Calculated properties

## ZrNI, sheet
DFT (PBEsol) results
mean in-plane Young's modulus of the sheet: 148.4 N/m

## InS, 2D form
r2SCAN meta-GGA results
mean in-plane Young's modulus of the sheet: 60.04 N/m